theta-Al2O3 (space group C2/m), F on O's site next to interstitial H | HSE06 | net spin moment (charge +2): 0 μB | net spin moment (charge 0): 0 μB | net spin moment (charge -2): 0 μB
monoclinic HfO2 (space group P21/c), Al on Hf's site next to interstitial Li | HSE06 (remark: some electrons of Al_Hf–Li_i(-1) may be the host's own) | net spin moment (charge -1): 1 μB
cubic O₃Y₂, missing Y atom neighboring a N-for-O substitution | HSE06 (remark: N_O–v_Y(-4) may not be converged) | net spin moment (charge -4): 0 μB
cubic Sc2O3 (space group Ia-3), N on O's site next to a vacancy of Sc | HSE06 | net spin moment (charge +4): 0 μB | net spin moment (charge +2): 0 μB | net spin moment (charge +1): 1 μB | net spin moment (charge 0): 2 μB | net spin moment (charge -3): 1 μB | net spin moment (charge -4): 0 μB
monoclinic O₂Zr, Mg-for-Zr substitution neighboring a Mg-for-Zr substitution | HSE06 (remark: the host may rearrange around Mg_Zr–Mg_Zr(-1)) | net spin moment (charge -1): 1 μB
beta-Si3N4 (space group P63/m), C on Si's site next to O on N's site | HSE06 | net spin moment (charge +1): 0 μB | net spin moment (charge 0): 1 μB | net spin moment (charge -1): 0 μB | net spin moment (charge -2): 1 μB
bixbyite In2O3 (space group Ia-3), Ga on In's site next to N on O's site | HSE06 | net spin moment (charge +3): 2 μB | net spin moment (charge +2): 1 μB | net spin moment (charge +1): 0 μB | net spin moment (charge 0): 1 μB | net spin moment (charge -1): 0 μB
4H-CSi, interstitial F neighboring a missing Si atom | HSE06 (remark: v_Si–F_i can rearrange into a lower defect; another spin is within 0.1 eV) | net spin moment (charge 0): 1 μB | net spin moment (charge -1): 2 μB
CaF2 (space group Fm-3m), Y on Ca's site next to interstitial F | HSE06 (remark: the host may rearrange around Y_Ca–F_i(-2)) | net spin moment (charge -2): 0 μB
GaN, Sc-for-Ga substitution neighboring a Li-for-Ga substitution | HSE06 (remark: another spin is within 0.1 eV) | net spin moment (charge +1): 3 μB | net spin moment (charge 0): 2 μB
HfO₄Zr (space group Pc, monoclinic), Ta-for-Hf substitution neighboring an Al-for-Hf substitution, ordered alloy structure | HSE06 | net spin moment (charge +1): 1 μB | net spin moment (charge 0): 0 μB | net spin moment (charge -1): 1 μB
rutile SnO2 (space group P42/mnm), Al on Sn's site next to Nb on Sn's site | HSE06 | net spin moment (charge +1): 1 μB | net spin moment (charge 0): 0 μB